First-principles data

α-aluminium trifluoride, missing F atom (v_F), in the growth that favours it most
functional: r2SCAN with HSE06 band edges
E_form at the VBM (q = +1): -5.23 eV
E_form at the VBM (q = 0): 2.11 eV
E_form at the VBM (q = -1): 10.12 eV

4H-Ge [P63/mmc], interstitial Cu, in the growth that favours it most
functional: r2SCAN with HSE06 band edges
E_form at the VBM (q = +1): 1.70 eV
E_form at the VBM (q = 0): 2.26 eV
E_form at the VBM (q = -1): 2.93 eV

rhombohedral Al4C3 [R-3m], C vacancy, site 6c at 0 0 0.22, in the growth that favours it most
functional: r2SCAN with HSE06 band edges
remark: further charges may be stable
E_form at the VBM (q = +2): -0.51 eV
E_form at the VBM (q = +1): 1.06 eV
E_form at the VBM (q = 0): 3.02 eV
E_form at the VBM (q = -1): 5.34 eV
E_form at the VBM (q = -2): 8.06 eV

beta-salt of tartar, Sr-on-K substitution (Sr_K), site 4a at 0 0 0, in the growth that favours it most
functional: r2SCAN with HSE06 band edges
remark: further charges may be stable
E_form at the VBM (q = +1): -2.96 eV
E_form at the VBM (q = -1): 7.69 eV

TlAlSiO4 [Pnma], interstitial O, in the growth that favours it most
functional: r2SCAN with HSE06 band edges
E_form at the VBM (q = +1): 1.82 eV
E_form at the VBM (q = 0): 2.87 eV
E_form at the VBM (q = -1): 5.31 eV
E_form at the VBM (q = -2): 7.96 eV

α-V2O5 [Pmmn], interstitial Li, in the growth that favours it most
functional: r2SCAN+rVV10 with HSE06 band edges
remark: further charges may be stable
E_form at the VBM (q = +1): -2.21 eV
E_form at the VBM (q = 0): 0.64 eV

monoclinic BaTe4O9 [C2/c], Ba self-interstitial (Ba_i), in the growth that favours it most
functional: r2SCAN with HSE06 band edges
remark: further charges may be stable
E_form at the VBM (q = +1): 2.59 eV
E_form at the VBM (q = 0): 5.86 eV

trigonal SrMg2Sb2 [P-3m1], Li-on-Sr substitution (Li_Sr), in the growth that favours it most
functional: r2SCAN+rVV10 with HSE06 band edges
E_form at the VBM (q = 0): 1.04 eV
E_form at the VBM (q = -1): 1.08 eV